SiSn3Ti5 [P63/mcm, No. 193] | r2SCAN | electric field gradient Vzz at Sn: -12.6 ×10²¹ V/m² | quadrupole asymmetry parameter for tin: 0.53 | electric field gradient Vzz at Si: 3.53 ×10²¹ V/m² | quadrupole asymmetry parameter for silicon: 0.00
B2CaLaPd2Pt6 [P6/mmm, No. 191] | r2SCAN | electric field gradient Vzz at B: -0.44 ×10²¹ V/m² | quadrupole asymmetry parameter for boron: 0.00
CsMoNaS4 [P21/m, No. 11] | r2SCAN+rVV10 | electric field gradient Vzz at Cs: 4.10 ×10²¹ V/m² | quadrupole asymmetry parameter for cesium: 0.90 | absolute value of eQV_zz/h at the cesium nucleus: 0.340 MHz | highest nuclear quadrupole resonance frequency of cesium: 0.067 MHz | electric field gradient Vzz at Na: 0.52 ×10²¹ V/m² | quadrupole asymmetry parameter for sodium: 0.67
BiHfPd2 [P4/mmm, No. 123] | r2SCAN | electric field gradient Vzz at Hf: 14.9 ×10²¹ V/m² | quadrupole asymmetry parameter for hafnium: 0.00 | absolute value of eQV_zz/h at the hafnium nucleus: 1216 MHz | highest nuclear quadrupole resonance frequency of hafnium: 261 MHz | electric field gradient Vzz at Pd: -7.69 ×10²¹ V/m² | quadrupole asymmetry parameter for palladium: 0.00
CaYPdZn [Amm2] | r2SCAN | electric field gradient Vzz at Pd: 7.98 ×10²¹ V/m² | quadrupole asymmetry parameter for palladium: 0.22 | absolute value of eQV_zz/h at the palladium nucleus: 127 MHz | highest nuclear quadrupole resonance frequency of palladium: 37.9 MHz | electric field gradient Vzz at Zn: 4.65 ×10²¹ V/m² | quadrupole asymmetry parameter for zinc: 0.81
AlC2SbTi4 [P-6m2, No. 187] | r2SCAN | electric field gradient Vzz at Al: -4.69 ×10²¹ V/m² | quadrupole asymmetry parameter for aluminum: 0.00 | absolute value of eQV_zz/h at the aluminum nucleus: 16.6 MHz | highest nuclear quadrupole resonance frequency of aluminum: 4.99 MHz | electric field gradient Vzz at C: 0.19 ×10²¹ V/m² | quadrupole asymmetry parameter for carbon: 0.00
Sc4PtSnO [Cmcm] | r2SCAN | electric field gradient Vzz at Sn: -4.08 ×10²¹ V/m² | quadrupole asymmetry parameter for tin: 0.16 | electric field gradient Vzz at O: 1.86 ×10²¹ V/m² | quadrupole asymmetry parameter for oxygen: 0.24 | absolute value of eQV_zz/h at the oxygen nucleus: 1.15 MHz | highest nuclear quadrupole resonance frequency of oxygen: 0.342 MHz
C26H34Cl2N6O4 [P-1, No. 2] | r2SCAN+rVV10 | electric field gradient Vzz at Cl: 2.64 ×10²¹ V/m² | quadrupole asymmetry parameter for chlorine: 0.95 | absolute value of eQV_zz/h at the chlorine nucleus: 5.23 MHz | highest nuclear quadrupole resonance frequency of chlorine: 2.98 MHz
RbTlGeO3 [P-1] | r2SCAN | electric field gradient Vzz at Ge: 12.6 ×10²¹ V/m² | quadrupole asymmetry parameter for germanium: 0.71 | absolute value of eQV_zz/h at the germanium nucleus: 59.7 MHz | highest nuclear quadrupole resonance frequency of germanium: 9.54 MHz
C30H40Br2O2S2 [P-1, No. 2] | r2SCAN+rVV10 | electric field gradient Vzz at O: 17.3 ×10²¹ V/m² | quadrupole asymmetry parameter for oxygen: 0.74 | absolute value of eQV_zz/h at the oxygen nucleus: 10.7 MHz | highest nuclear quadrupole resonance frequency of oxygen: 2.95 MHz | electric field gradient Vzz at S: 16.1 ×10²¹ V/m² | quadrupole asymmetry parameter for sulfur: 0.62
La2Cu4ZnSn [P-3m1] | r2SCAN | electric field gradient Vzz at La: -1.14 ×10²¹ V/m² | quadrupole asymmetry parameter for lanthanum: 0.00 | absolute value of eQV_zz/h at the lanthanum nucleus: 5.68 MHz | highest nuclear quadrupole resonance frequency of lanthanum: 1.22 MHz | electric field gradient Vzz at Zn: 10.6 ×10²¹ V/m² | quadrupole asymmetry parameter for zinc: 0.00
Cl4MgSr [I41/a, No. 88] | r2SCAN+rVV10 | electric field gradient Vzz at Sr: -0.59 ×10²¹ V/m² | quadrupole asymmetry parameter for strontium: 0.00 | absolute value of eQV_zz/h at the strontium nucleus: 4.33 MHz | highest nuclear quadrupole resonance frequency of strontium: 0.722 MHz | electric field gradient Vzz at Mg: 0.87 ×10²¹ V/m² | quadrupole asymmetry parameter for magnesium: 0.00
AsBa6Bi2P [P21/c, No. 14] | r2SCAN+rVV10 | electric field gradient Vzz at Bi: -12.3 ×10²¹ V/m² | quadrupole asymmetry parameter for bismuth: 0.20 | absolute value of eQV_zz/h at the bismuth nucleus: 125 MHz | highest nuclear quadrupole resonance frequency of bismuth: 20.8 MHz | electric field gradient Vzz at As: 3.54 ×10²¹ V/m² | quadrupole asymmetry parameter for arsenic: 0.52
Y4PdSeS2 [P2/m] | r2SCAN | electric field gradient Vzz at Se: 3.15 ×10²¹ V/m² | quadrupole asymmetry parameter for selenium: 0.45
LiAlBr4 (lithium aluminum bromide) [I-4, No. 82] | r2SCAN+rVV10 | electric field gradient Vzz at Li: -0.007 ×10²¹ V/m² | quadrupole asymmetry parameter for lithium: 0.00 | absolute value of eQV_zz/h at the lithium nucleus: 0.0072 MHz | highest nuclear quadrupole resonance frequency of lithium: 0.0036 MHz | electric field gradient Vzz at Al: 0.084 ×10²¹ V/m² | quadrupole asymmetry parameter for aluminum: 0.00
Ag2PtBr5 [Cmcm] | r2SCAN+rVV10 | electric field gradient Vzz at Ag: 5.73 ×10²¹ V/m² | quadrupole asymmetry parameter for silver: 0.97
K2Cu2TiS4 [P42/mcm] | r2SCAN | electric field gradient Vzz at S: 5.29 ×10²¹ V/m² | quadrupole asymmetry parameter for sulfur: 0.43 | absolute value of eQV_zz/h at the sulfur nucleus: 8.88 MHz | highest nuclear quadrupole resonance frequency of sulfur: 4.58 MHz
YCuOS [P4/nmm] | r2SCAN | electric field gradient Vzz at O: 1.29 ×10²¹ V/m² | quadrupole asymmetry parameter for oxygen: 0.00 | absolute value of eQV_zz/h at the oxygen nucleus: 0.797 MHz | highest nuclear quadrupole resonance frequency of oxygen: 0.239 MHz | electric field gradient Vzz at S: -0.62 ×10²¹ V/m² | quadrupole asymmetry parameter for sulfur: 0.00
Ag5Ga4Sr2 [Fmmm, No. 69] | r2SCAN | electric field gradient Vzz at Sr: 3.45 ×10²¹ V/m² | quadrupole asymmetry parameter for strontium: 0.22 | absolute value of eQV_zz/h at the strontium nucleus: 25.4 MHz | highest nuclear quadrupole resonance frequency of strontium: 4.22 MHz | electric field gradient Vzz at Ga: -6.88 ×10²¹ V/m² | quadrupole asymmetry parameter for gallium: 0.40
GePdTe3 [C2/m, No. 12] | r2SCAN+rVV10 | electric field gradient Vzz at Ge: -1.09 ×10²¹ V/m² | quadrupole asymmetry parameter for germanium: 0.03 | absolute value of eQV_zz/h at the germanium nucleus: 5.17 MHz | highest nuclear quadrupole resonance frequency of germanium: 0.862 MHz
CGe2La2Os2 [C2/m, No. 12] | r2SCAN | electric field gradient Vzz at La: 5.16 ×10²¹ V/m² | quadrupole asymmetry parameter for lanthanum: 0.13 | absolute value of eQV_zz/h at the lanthanum nucleus: 25.7 MHz | highest nuclear quadrupole resonance frequency of lanthanum: 5.50 MHz | electric field gradient Vzz at Ge: 9.82 ×10²¹ V/m² | quadrupole asymmetry parameter for germanium: 0.40
Mg2Co5GeB2 [P4/mbm] | r2SCAN | electric field gradient Vzz at Mg: 0.82 ×10²¹ V/m² | quadrupole asymmetry parameter for magnesium: 0.36 | absolute value of eQV_zz/h at the magnesium nucleus: 3.94 MHz | highest nuclear quadrupole resonance frequency of magnesium: 1.15 MHz | electric field gradient Vzz at Ge: 8.13 ×10²¹ V/m² | quadrupole asymmetry parameter for germanium: 0.00
AgKLiPS4 [I-4, No. 82] | r2SCAN | electric field gradient Vzz at S: 18.9 ×10²¹ V/m² | quadrupole asymmetry parameter for sulfur: 0.31 | absolute value of eQV_zz/h at the sulfur nucleus: 31.8 MHz | highest nuclear quadrupole resonance frequency of sulfur: 16.2 MHz
AuBa6Pt2 [P-31m, No. 162] | r2SCAN+rVV10 | electric field gradient Vzz at Ba: 1.04 ×10²¹ V/m² | absolute value of eQV_zz/h at the barium nucleus: 5.95 MHz | highest nuclear quadrupole resonance frequency of barium: 3.02 MHz